{"compound": "Li8NpO6", "space_group": "R-3, no. 148", "method": "r2SCAN", "magnitude of the spin contribution to the neptunium magnetic moment in the presence of SOC [Bohr magnetons]": 2.47, "total spin magnetic moment with spin-orbit coupling [μB per formula unit]": 2.87}
{"compound": "chalcopyrite MgSnAs2", "system": "Sb(Sn) defect", "method": "r2SCAN+rVV10 with HSE06 band edges", "E_ZPL (hole capture, initial charge 0) [eV]": 1.11, "relaxation energy for hole capture in charge state 0 [eV]": 0.19, "average phonon energy ⟨ħω⟩ for hole trapping at a defect of charge 0 [meV]": 24, "lower limit of the Huang-Rhys parameter for hole capture at q = 0": 7.9, "classical nonradiative hole-trapping barrier (defect charge 0 before capture) [eV]": 1.16, "peak photon energy emitted if hole capture by the 0 charge state is radiative [eV]": 0.93}
{"compound": "CdSnP2(110) [I-42d] with an AlGaAs2(112) [P-4m2] [zincblende (110)] overlayer, coincidence cell 3", "method": "r2SCAN+rVV10", "remark": "not checked against measurements", "band offset VBM(AlGaAs2) − VBM(CdSnP2) [eV]": -0.01, "band offset CBM(AlGaAs2) − CBM(CdSnP2) [eV]": 0.53}
{"compound": "ScTi2N3", "space_group": "P-3m1, no. 164", "method": "r2SCAN", "highest Γ-point phonon frequency without LO–TO splitting [cm⁻¹]": 583}
{"compound": "Ca2Pd6As3", "space_group": "P31m, no. 157", "system": "Cd(Ca) defect, 1 in 6", "method": "HSE06", "energy of substitution [eV]": 2.5}
{"compound": "Cr4SbSe8", "space_group": "R-3m", "method": "r2SCAN", "nearest-neighbour Cr–Se distance [Å]": 2.53, "nearest-neighbour Sb–Se distance [Å]": 2.80}
{"compound": "Ge-As-Te-Se glass (30 at.% As, 22 at.% Te and 14 at.% Se, balance Ge)", "method": "r2SCAN+rVV10", "remark": "a learned potential made the glass", "high-frequency dielectric constant": 15.3, "ε(0)": 23.4}
{"compound": "Sr2Ag", "space_group": "C2/m, no. 12", "method": "r2SCAN", "interband contribution to ε_2 at 0.5 eV": 67, "interband contribution to ε_2 at 0.75 eV": 44, "interband contribution to ε_2 at 1 eV": 24, "interband contribution to ε_2 at 1.25 eV": 16, "interband contribution to ε_2 at 1.5 eV": 10, "interband contribution to ε_2 at 2 eV": 6.0}